DFT (PBEsol) run on Mo4Cr2CN5 in P3m1 finished: conventional cell volume (12 atoms) = 110.9 Å³, volume per atom = 9.242 Å³
r2SCAN meta-GGA run on NaCl-type TlI finished: conventional cell volume = 350.7 Å³, number of formula units Z = 4
DFT (PBEsol) run on AuPt₇Cu in Imm2, No. 44 finished: conventional cell volume = 266.9 Å³, number of atoms in the cell = 18
PBEsol+D3 run on Be₄HgS₅ in I4̄, No. 82 finished: conventional cell volume = 313.8 Å³, number of atoms in the cell = 20, volume per atom = 15.69 Å³